Simulation summary

compound & theory & unit cell volume (2 atoms) [Å³] \\
\hline
L10 PdHg & GGA-PBE & 36.41 \\